Formula & Symmetry & Case & experimental value & Functional & Result \\
\hline
Zr$_{2}$GaB$_{2}$ & No. 187 & - & - & DFT (PBE) & mass per unit volume 6.33 g cm⁻³; formation energy with respect to competing phases 71 meV/atom; E$_{coh}$ 6.30 eV/atom; D(E$_{F}$) 0.32 per eV per atom \\
BaNi$_{2}$F$_{6}$ & No. 62 & - & - & r2SCAN+U fit to orders & spin-wave bandwidth from exchange constants fitted to magnetic orderings 27 meV; Weiss temperature θ from a fit to spin-configuration energies -106 K; magnon velocity from energy mapping 12.8 km s⁻¹; molecular-field Néel point (fit to ordered spin states) 105 K \\
ScHfTe$_{4}$I & No. 25 & - & - & r2SCAN+rVV10 & E$_{f}$ -0.97 eV/atom \\
KCr$_{3}$Se$_{3}$S$_{2}$ & No. 12 & - & - & DFT (PBE) & net spin moment 0.00 μB/atom \\
brookite TiO2 & Pbca & - & density = 4.17 g/cm³ (brookite, given as relative density); TiO2 (phase not stated): cohesive energy = 436 kcal/mol (298 K) & DFT (r2SCAN) & mass per unit volume 4.12 g cm⁻³; formation energy with respect to competing phases -146 meV/atom; E$_{coh}$ 6.78 eV/atom \\
RbNa$_{2}$Mo$_{3}$As$_{3}$ & No. 11 & no spin & - & DFT (r2SCAN) & cell volume per atom 25.3 A^3/atom \\
Na$_{2}$Au$_{8}$InAl$_{7}$ & No. 23 & - & - & DFT (r2SCAN) & E$_{f}$ -0.43 eV/atom \\
KLiPt & No. 129 & - & - & r2SCAN+rVV10 & mass per unit volume 5.87 g cm⁻³; formation energy with respect to competing phases 246 meV/atom; E$_{coh}$ 3.04 eV/atom \\
Ni2AgGe & Fm-3m & - & - & DFT (PBEsol) & bulk modulus B 175 GPa \\
BaZn$_{2}$ThO$_{5}$ & No. 123 & - & - & hybrid DFT (HSE06) & computed band gap E$_{g}$ 2.97 eV \\
Mg2SiO4 & Fd-3m & - & Mg2SiO4 (forsterite, Pnma): thermal conductivity = 5.03 W/(m K) (293 K) & DFT (PBEsol) & frequency of the lowest Γ-point optical mode (negative values denote imaginary frequencies) 201.9 cm^-1; isotropic average of the lattice thermal conductivity tensor at room temperature 31.34 W/mK; mean κ$_{lat}$ of the monoisotopic crystal at room temperature 32.27 W/mK \\
MnFeSb & No. 186 & - & - & DFT (r2SCAN) & E$_{f}$ 0.10 eV/atom \\
TaMoN$_{2}$ & No. 156 & neutral hydrogen interstitial, 32-atom cell & - & DFT (PBEsol) & maximum change in position of a host atom 0.072 angstrom \\
SrGe2 & Cmcm & - & - & DFT (r2SCAN) & computed band gap E$_{g}$ 0.00 eV \\
Pt$_{2}$Al$_{3}$ & No. 194 & - & Pt2Al3 (phase not stated): density = 9.862 g/cm³ (phase stable below 1794 K, X-ray) & DFT (r2SCAN) & mass per unit volume 9.18 g cm⁻³; formation energy with respect to competing phases 178 meV/atom; E$_{coh}$ 5.33 eV/atom; D(E$_{F}$) 0.44 per eV per atom \\
AlGeSe & No. 166 & - & - & DD-r2SCANH with spin-orbit coupling & computed band gap E$_{g}$ 1.57 eV \\